Compound	Symmetry	Case	Theory	Result
ScAl2N3	I-4m2, #119	-1% strain applied along the [110] axis	DFT-PBEsol	bulk modulus B 181 GPa
RbSCN	P4/nmm, #129	-	r2SCAN+rVV10	magnetization M 0.00 μB per atom
CuAu-ordered Ga2PAs	P-4m2, #115	under biaxial strain of +2.25% in the (001) plane	DFT-r2SCAN	energy relative to the unstrained structure 8.905 meV per atom; mean in-plane stress (negative in compression) 2.856 GPa
KPbBiF6	P-6, #174	-	DFT-r2SCAN	crystal density 6.89 g cm⁻³; decomposition energy (negative if stable) 10 meV per atom